| Crystal | Symmetry | System | Method | Remark | Calculated E_g [eV] | lab value |
|---|---|---|---|---|---|---|
| EuNiSnGe2 | I4mm | lattice fixed to that of CaNiSnGe2 | GGA-PBEsol | - | 0.0 | - |
| Mg2AgO6Br | R3 | lattice fixed to that of Mg2AgO6I | PBEsol+D3(BJ) | - | 0.0 | - |
| C17H17N3O3 | P-1 | - | HSE06 | - | 3.8 | - |
| Ag2LaAs2 | P-3m1 | lattice fixed to that of Mg2LaAs2 | HSE06 | - | 0.0 | - |
| YCu4Zn2 | I4/mmm | - | HSE03 | - | 0.0 | - |
| Na4TmSc3Se8 | R-3m | - | HSE06 | 4f levels left out | 2.3 | - |
| Hg3TeI4 | Cc | - | r2SCAN+rVV10 | - | 1.9 | - |
| MnPd2Pb | Fm-3m | (001) in-plane biaxial strain of +1.2% | TM | - | 0.0 | - |
| MgLi2SnTe4 | I-4 | at 1 GPa | HSE06 | - | 2.0 | - |
| InGaAsP | P-4m2 | - | LDA | - | 0.2 | - |
| Nb4GaC2 | R-3m | +2% uniaxial strain along [11-20] | HSE06 | - | 0.0 | - |
| SnSi5Ge6 | P3m1 | - | GGA-PBEsol | - | 0.0 | - |
| C30H24Cl6N4O8Zn2 | P-1 | - | HSE06 | - | 2.9 | - |
| Rb3Na(BO3)2 | P-3m1 | - | HSE06 | - | 1.9 | - |
| CaO | Pm-3m | at 2 GPa | HSE06 | - | 4.5 | CaO (Fm-3m) at ambient pressure: band gap = 7.0 eV |
| FeSn2Ge | Cmce | - | r²SCAN | - | 0.0 | - |
| famatinite Cu3SbS4 | I-42m | uniaxial [100] strain of +2%, laterally clamped | HSE06 | doubtful | 0.8 | unstrained Cu3SbS4 (famatinite, I-42m): band gap = 0.74 eV (298 K) |
| Rb2NaCrBr6 | Fm-3m | - | HSE06 | - | 2.7 | - |
| Rh7IrPt4 | P-3m1 | - | HSE06 | - | 0.0 | - |
| C20H14N4 | P-1 | at 3 GPa | HLE17 | - | 2.0 | - |
| BaMgY2O5(100) surface | Immm | 5.6 Å thick layer | r²SCAN | - | 2.4 | - |
| TiNiGeSi | Pm | - | LDA | - | 0.0 | - |
| LaB6 | Pm-3m | - | r²SCAN | - | 0.0 | - |
| Rb3Li2PdF9 | P-3m1 | - | HSE06 | - | 3.8 | - |
| ScCo6In4Ga2 | P6/mmm | - | GGA-PBEsol | - | 0.0 | - |
| Sr4InBi8 | Pmm2 | - | r2SCAN+rVV10 | - | 0.0 | - |
| Sr7Bi3O2 | I4/mmm | - | HSE03 | - | 0.0 | - |
| Bi2ZnZrO6 | Cmc21 | - | r2SCAN+rVV10 | - | 2.6 | - |
| LaTiAs2 | Pnma | - | r2SCAN+rVV10 | - | 0.0 | - |
| SrHN | I4mm | - | r2SCAN+D3(BJ) | - | 2.3 | - |
| CaSn2Te3 | P-3m1 | - | TM | - | 0.6 | - |
| C18H14O2Se2 | P-1 | (010) in-plane biaxial strain of -0.75% | HSE06+D3(BJ) | - | 1.1 | - |